Computed values

crystal  symmetry  theory  total spin moment [μB/formula unit]
anatase TiO$_{2}$  -  r2SCAN+U  0.00
K3Mn3Br4Cl8  P-1  PBE  12.00